{"formula": "LiNbO3-type gallium iron oxide", "xc": "r2SCAN+U+rVV10", "total magnetic moment [μB/formula unit]": 0.00}
{"formula": "Fe₂Pd₆CuAg intermetallic", "sg": "Cm", "xc": "WC", "remark": "another spin order may be lower", "net magnetic moment [μB per formula unit]": 7.41}